Computed values

## NaPHSe₃ [C2/m, no. 12]
HSE results
theoretical smallest direct band-gap energy E_g,dir: 2.20 eV
theoretical E_gap with SO coupling: 2.14 eV

## Cd₂Sb₂AsCl [C2/c, no. 15]
HSE results
theoretical smallest direct band-gap energy E_g,dir: 1.42 eV

## Cs₂SnF₆ (cesium hexafluorostannate) [P3̄m1, no. 164]
r²SCAN results
theoretical smallest direct band-gap energy E_g,dir: 6.65 eV

## La(HSO₄)₃ [P6₃, no. 173]
HSE results
theoretical smallest direct band-gap energy E_g,dir: 7.69 eV
theoretical E_gap with SO coupling: 7.59 eV